Simulation summary

Mn$_{4}$Ta$_{2}$O$_{9}$ (space group P-3c1) by DFT-HSE06 (remark: without scattering by spins) → κ$_{ph}$(300 K) along a from HSE06 Boltzmann transport calculations 3.58 W/m·K, κ$_{lat}$ along the b axis at 300 K from the phonon Boltzmann equation in HSE06 3.58 W/m·K, c-axis κ$_{l}$ at T = 300 K obtained by solving the BTE at the HSE06 level 4.23 W/m·K, mean phonon thermal conductivity κ$_{ph}$ at 300 K for isotopically pure material (Boltzmann transport, HSE06) 3.80 W/m·K, lattice contribution to the thermal conductivity at 300 K, maximum over all directions (Boltzmann transport, HSE06) 4.23 W/m·K
GaGeSbO$_{6}$ (space group P4$_{2}$nm) by DFT-HSE06 → κ$_{ph}$(300 K) along a from HSE06 Boltzmann transport calculations 24.31 W/m·K, κ$_{lat}$ along the b axis at 300 K from the phonon Boltzmann equation in HSE06 24.31 W/m·K, c-axis κ$_{l}$ at T = 300 K obtained by solving the BTE at the HSE06 level 30.77 W/m·K, cutoff MFP giving half of the total lattice thermal conductivity at 300 K by the BTE with the HSE06 hybrid functional 73.9 nm, mean phonon thermal conductivity κ$_{ph}$ at 300 K for isotopically pure material (Boltzmann transport, HSE06) 26.96 W/m·K, four-phonon scattering rate normalized to the total rate for heat-carrying phonons at 300 K (BTE at the HSE06 level) 2.9 %